Mn₃Sn in Fm-3m, uniaxial strain ε = -1.5% along [001] by r2SCAN+rVV10 (remark: not the ground state; doubtful) -> element-resolved orbital moment for the most magnetic element 0.008 μB, total energy per atom referenced to zero strain 0.168 meV/atom, axial stress under uniaxial loading (tensile positive) -0.137 GPa